Simulation summary

InRhTm [P6̄2m, #189] by DFT (r2SCAN) → percentage lattice strain Δa/a at 1% volume dilatation 0.17, percentage lattice strain Δc/c at 1% volume dilatation 0.67
CaCuIn₅ [P4/mmm, #123] by DFT (r2SCAN) → calculated energy gap 0.0 eV
ordered ZnSe₀.₈S₀.₂ [R3m, #160], temperature: 900, carriers: holes, doping: 19 by DFT (r2SCAN) → longitudinal modulus M passed to AMSET 109 GPa
CoGa₄RhY₂ [Amm2, #38] by DFT (r2SCAN) → G-modulus 28.0 GPa, Young's modulus 76.7 GPa, transverse contraction ratio 0.37, mass density 7.25 g/cc, bulk modulus of elasticity 94.8 GPa, universal anisotropy index A^U 4.2
La2In2Sn [C2/m] by DFT (r2SCAN) → resistivity–mean free path product along the worst axis 166 ×10⁻¹⁶ Ω m²
Hf₅Sc₂Zr₄ [C2/m, #12] by DFT (r2SCAN) → density of states at the Fermi level with spin-orbit coupling 1.46 per eV per atom, cohesive energy with SOC 5.42 eV/atom
K₂S₄SnSr [I4̄2m, #121], -1.5% biaxial strain in the (001) plane by r2SCAN+D3(BJ) → lowest zone-center optical phonon frequency (negative if imaginary) 73.85 cm⁻¹, direction-averaged optical dielectric constant 4.391, n∞ (orientational average) 2.095, birefringence (ne − no) 0.070
C₃Hf₄P [R3̄m, #166] by DFT (r2SCAN) → number of electrons in occupied 5d states per Hf atom 2.8, number of electrons in occupied 2p states per C atom 3.4, normalized first moment of the occupied C 2p projected density of states about EF -3.43 eV, number of electrons in occupied 3p states per P atom 3.8, normalized first moment of the occupied P 3p projected density of states about EF -3.74 eV
CuNi₂Sn₂ [P3m1, #156] by OFR2 → density of states within about 0.2 eV of the Fermi energy 0.353 states/eV per atom
ordered CdSe₀.₅S₀.₅ [P4̄m2, #115], Fe_Cd center, in the growth that favours it most by r2SCAN+rVV10 with HSE06 band edges → defect formation energy with EF halfway between the VBM and CBM 0.34 eV
Al₂CuPt [Cmmm, #65] by hybrid DFT (HSE06) (remark: doubtful) → average Fermi velocity 12.50 10⁵ m/s
ErNi₂Si₂ [I4/mmm, #139] by DFT (r2SCAN) → lightness (L*) 71, color coordinate a* 7, CIE b* 5, CIE 1976 a,b chroma 9
SrCr2PaO8 [I-4m2] by r2SCAN+U shifted to the HSE06 gap → index of refraction at 589 nm for light polarized perpendicular to the c-axis 2.19, index of refraction for c-polarized light (589 nm) 2.35
Sr2CoPtO6 [P-1] by r2SCAN+U → number of electrons in occupied 3d states per Co atom 6.8, normalized first moment of the occupied Co 3d projected density of states about EF -5.16 eV, number of electrons in occupied 5d states per Pt atom 7.3, normalized first moment of the occupied Pt 5d projected density of states about EF -4.72 eV, number of electrons in occupied 2p states per O atom 5.1, normalized first moment of the occupied O 2p projected density of states about EF -2.89 eV
GeNi₄O₈Ti [F4̄3m, #216] by hybrid DFT (HSE06) → net magnetization 0.0 Bohr magnetons per atom
rutile manganese difluoride by AM05 → P-wave velocity 5.64 km/s, transverse speed of sound 2.67 km/s, characteristic Debye temperature Θ 370 K [experimental value: longitudinal speed of sound 5.777 km/s (rutile, 298 K, isotropic Hill average from single-crystal elastic constants, ultrasonic pulse), transverse speed of sound 2.841 km/s (rutile, 300 K, Hill average of single-crystal constants, pulse ultrasonic), Debye temperature 397.5 K (rutile, 298 K, from elastic constants, from Hill average sound velocities at room temperature, ultrasonic pulse)]